r2SCAN meta-GGA gives Sr2LaAg3 (Cmmm) an energy above hull (E_hull) of 36 meV atom⁻¹, an energy of cohesion of 2.93 eV atom⁻¹, a DOS at EF of 0.74 per eV per atom, a band-structure Sommerfeld coefficient γ_band of 10.50 mJ/(mol K²) and a density of 6.07 g/cc.